DFT results

| Crystal | Symmetry | Method | Result |
|---|---|---|---|
| monoclinic Y3In2Al4 | C2/m, #12 | DFT (r2SCAN) | indium electric field gradient (V_zz) 6.66 ×10²¹ V/m²; η of the EFG at In 0.02; magnitude of the In quadrupole coupling constant 124 MHz; highest NQR transition frequency for In 20.7 MHz |
| tetragonal Mg3CrPt12 | P4/mmm, #123 | DFT (r2SCAN) | chromium electric field gradient (V_zz) 1.30 ×10²¹ V/m²; η of the EFG at Cr 0.61; magnitude of the Cr quadrupole coupling constant 4.72 MHz; highest NQR transition frequency for Cr 2.50 MHz |
| ZrIn2 | Pnma | DFT (r2SCAN) | zirconium electric field gradient (V_zz) -2.36 ×10²¹ V/m²; η of the EFG at Zr 0.98; magnitude of the Zr quadrupole coupling constant 10.1 MHz; highest NQR transition frequency for Zr 2.67 MHz |
| triclinic La2NiIrO6 | P-1, #2 | r²SCAN+U | lanthanum electric field gradient (V_zz) 11.6 ×10²¹ V/m²; η of the EFG at La 0.74; magnitude of the La quadrupole coupling constant 57.7 MHz; highest NQR transition frequency for La 11.6 MHz; nickel electric field gradient (V_zz) -1.60 ×10²¹ V/m²; η of the EFG at Ni 0.24 |
| monoclinic Ag3Au6Zn | P21/m, #11 | DFT (r2SCAN) | zinc electric field gradient (V_zz) -1.83 ×10²¹ V/m²; η of the EFG at Zn 0.52; magnitude of the Zn quadrupole coupling constant 5.40 MHz; highest NQR transition frequency for Zn 1.55 MHz |
| Ba2(C2HO4)2(C2O4)·2H2O | P21/c | r²SCAN+rVV10 | barium electric field gradient (V_zz) 9.62 ×10²¹ V/m²; η of the EFG at Ba 0.35; magnitude of the Ba quadrupole coupling constant 54.9 MHz; highest NQR transition frequency for Ba 28.0 MHz |
| orthorhombic YZr2NiCu2Al3 | Amm2, #38 | DFT (r2SCAN) | yttrium electric field gradient (V_zz) -4.03 ×10²¹ V/m²; η of the EFG at Y 0.86; zirconium electric field gradient (V_zz) -5.05 ×10²¹ V/m²; η of the EFG at Zr 0.57; magnitude of the Zr quadrupole coupling constant 21.5 MHz; highest NQR transition frequency for Zr 6.11 MHz |
| rhombohedral Rb2Na2BaBi2 | R-3m, #166 | r²SCAN+rVV10 | rubidium electric field gradient (V_zz) -1.34 ×10²¹ V/m²; η of the EFG at Rb 0.00; magnitude of the Rb quadrupole coupling constant 4.34 MHz; highest NQR transition frequency for Rb 2.17 MHz; sodium electric field gradient (V_zz) 0.92 ×10²¹ V/m²; η of the EFG at Na 0.00 |
| tetragonal NaAgCoBr4 | I-4, #82 | r²SCAN+U+rVV10 | sodium electric field gradient (V_zz) 0.65 ×10²¹ V/m²; η of the EFG at Na 0.00; magnitude of the Na quadrupole coupling constant 1.65 MHz; highest NQR transition frequency for Na 0.823 MHz; silver electric field gradient (V_zz) 4.54 ×10²¹ V/m²; η of the EFG at Ag 0.00 |
| cubic K5(CN2)3 | Im-3m, #229 | DFT (r2SCAN) | carbon electric field gradient (V_zz) -3.95 ×10²¹ V/m²; η of the EFG at C 0.00; nitrogen electric field gradient (V_zz) -0.06 ×10²¹ V/m²; η of the EFG at N 0.00; magnitude of the N quadrupole coupling constant 0.031 MHz; highest NQR transition frequency for N 0.023 MHz |
| tetragonal NaGa4 | I4/mmm, #139 | DFT (r2SCAN) | sodium electric field gradient (V_zz) 0.24 ×10²¹ V/m²; η of the EFG at Na 0.00; magnitude of the Na quadrupole coupling constant 0.604 MHz; highest NQR transition frequency for Na 0.302 MHz |
| orthorhombic La12AlGe5 | Immm, #71 | DFT (r2SCAN) | aluminum electric field gradient (V_zz) -1.66 ×10²¹ V/m²; η of the EFG at Al 0.85; magnitude of the Al quadrupole coupling constant 5.89 MHz; highest NQR transition frequency for Al 1.60 MHz |
| orthorhombic CaSnBi | Cmcm, #63 | r²SCAN+rVV10 | calcium electric field gradient (V_zz) 0.87 ×10²¹ V/m²; η of the EFG at Ca 0.34; magnitude of the Ca quadrupole coupling constant 0.861 MHz; highest NQR transition frequency for Ca 0.182 MHz; tin electric field gradient (V_zz) -7.43 ×10²¹ V/m²; η of the EFG at Sn 0.27 |
| SrYAgTe3 | P21/m | r²SCAN+rVV10 | yttrium electric field gradient (V_zz) -1.82 ×10²¹ V/m²; η of the EFG at Y 0.44 |
| tetragonal ZrRh2Zn | P4/mmm, #123 | DFT (r2SCAN) | zinc electric field gradient (V_zz) 0.02 ×10²¹ V/m² |
| triclinic CuC10N2H6I4Br2 | P-1, #2 | r²SCAN+rVV10 | copper electric field gradient (V_zz) -3.62 ×10²¹ V/m²; η of the EFG at Cu 0.60; magnitude of the Cu quadrupole coupling constant 19.3 MHz; highest NQR transition frequency for Cu 10.2 MHz; nitrogen electric field gradient (V_zz) -4.96 ×10²¹ V/m²; η of the EFG at N 0.23 |
| (O2)SnF5 | C2 | r²SCAN+rVV10 | tin electric field gradient (V_zz) 18.9 ×10²¹ V/m²; η of the EFG at Sn 0.65 |
| rhombohedral LuCoO2 | R-3m, #166 | r²SCAN+U | lutetium electric field gradient (V_zz) 24.9 ×10²¹ V/m²; η of the EFG at Lu 0.00; magnitude of the Lu quadrupole coupling constant 2105 MHz; highest NQR transition frequency for Lu 451 MHz; cobalt electric field gradient (V_zz) -5.53 ×10²¹ V/m²; η of the EFG at Co 0.00 |
| rhombohedral Sc3TiNi8 | R3m, #160 | DFT (r2SCAN) | titanium electric field gradient (V_zz) -0.16 ×10²¹ V/m²; η of the EFG at Ti 0.00; magnitude of the Ti quadrupole coupling constant 0.966 MHz; highest NQR transition frequency for Ti 0.207 MHz |
| hexagonal Zr6RhTe2 | P-62m, #189 | DFT (r2SCAN) | rhodium electric field gradient (V_zz) 15.2 ×10²¹ V/m²; η of the EFG at Rh 0.00; tellurium electric field gradient (V_zz) -6.95 ×10²¹ V/m²; η of the EFG at Te 0.00 |
| monoclinic Cs3Ce2BiTe6 | C2/m, #12 | r²SCAN+rVV10 | bismuth electric field gradient (V_zz) -8.35 ×10²¹ V/m²; η of the EFG at Bi 0.04; magnitude of the Bi quadrupole coupling constant 85.2 MHz; highest NQR transition frequency for Bi 14.2 MHz |
| tetragonal Cs2UTeI5 | I4mm, #107 | r²SCAN+U | cesium electric field gradient (V_zz) -1.55 ×10²¹ V/m²; η of the EFG at Cs 0.08; magnitude of the Cs quadrupole coupling constant 0.129 MHz; highest NQR transition frequency for Cs 0.028 MHz; tellurium electric field gradient (V_zz) 4.14 ×10²¹ V/m²; η of the EFG at Te 0.00 |
| triclinic C16H17NO5 | P-1, #2 | r²SCAN+rVV10 | nitrogen electric field gradient (V_zz) 2.61 ×10²¹ V/m²; η of the EFG at N 0.64; magnitude of the N quadrupole coupling constant 1.29 MHz; highest NQR transition frequency for N 1.18 MHz |
| orthorhombic ethanenitrile | Cmc21, #36 | r²SCAN+rVV10 | nitrogen electric field gradient (V_zz) -7.52 ×10²¹ V/m²; η of the EFG at N 0.00; magnitude of the N quadrupole coupling constant 3.72 MHz; highest NQR transition frequency for N 2.79 MHz |
| cubic Ca2MnH6 | Fm-3m, #225 | DFT (r2SCAN) | calcium electric field gradient (V_zz) 0.83 ×10²¹ V/m²; η of the EFG at Ca 0.00; magnitude of the Ca quadrupole coupling constant 0.814 MHz; highest NQR transition frequency for Ca 0.175 MHz; manganese electric field gradient (V_zz) -11.5 ×10²¹ V/m²; η of the EFG at Mn 0.00 |
| Zr3Ni2In3 | P-62m | DFT (r2SCAN) | zirconium electric field gradient (V_zz) 5.90 ×10²¹ V/m²; η of the EFG at Zr 0.26; magnitude of the Zr quadrupole coupling constant 25.1 MHz; highest NQR transition frequency for Zr 7.44 MHz; nickel electric field gradient (V_zz) 1.42 ×10²¹ V/m²; η of the EFG at Ni 0.00 |
| BaIn4 | C2/m | DFT (r2SCAN) | barium electric field gradient (V_zz) 1.67 ×10²¹ V/m²; η of the EFG at Ba 0.20; magnitude of the Ba quadrupole coupling constant 9.54 MHz; highest NQR transition frequency for Ba 4.80 MHz |
| tetragonal Mn2Ir5SnB2 | P4/mbm, #127 | DFT (r2SCAN) | manganese electric field gradient (V_zz) -1.22 ×10²¹ V/m²; η of the EFG at Mn 0.66; magnitude of the Mn quadrupole coupling constant 9.71 MHz; highest NQR transition frequency for Mn 2.72 MHz; tin electric field gradient (V_zz) 12.8 ×10²¹ V/m²; η of the EFG at Sn 0.00 |
| V4AlSn | Cmmm | DFT (r2SCAN) | aluminum electric field gradient (V_zz) -2.75 ×10²¹ V/m²; η of the EFG at Al 0.25; magnitude of the Al quadrupole coupling constant 9.73 MHz; highest NQR transition frequency for Al 2.89 MHz; tin electric field gradient (V_zz) -10.1 ×10²¹ V/m²; η of the EFG at Sn 0.26 |
| trigonal BaCaSnCl6 | P-31c, #163 | r²SCAN+rVV10 | barium electric field gradient (V_zz) 1.68 ×10²¹ V/m²; η of the EFG at Ba 0.00; magnitude of the Ba quadrupole coupling constant 9.58 MHz; highest NQR transition frequency for Ba 4.79 MHz; calcium electric field gradient (V_zz) 0.25 ×10²¹ V/m²; η of the EFG at Ca 0.00 |
| orthorhombic FrCe2CuSe4 | Cmcm, #63 | r²SCAN+rVV10 | francium electric field gradient (V_zz) -10.7 ×10²¹ V/m²; η of the EFG at Fr 0.83; copper electric field gradient (V_zz) -2.40 ×10²¹ V/m²; η of the EFG at Cu 0.41; magnitude of the Cu quadrupole coupling constant 12.8 MHz; highest NQR transition frequency for Cu 6.57 MHz |
| orthorhombic Ag2HgGeSe2S2 | Fmm2, #42 | r²SCAN+rVV10 | selenium electric field gradient (V_zz) 28.5 ×10²¹ V/m²; η of the EFG at Se 0.98; sulfur electric field gradient (V_zz) 11.9 ×10²¹ V/m²; η of the EFG at S 0.42; magnitude of the S quadrupole coupling constant 19.9 MHz; highest NQR transition frequency for S 10.3 MHz |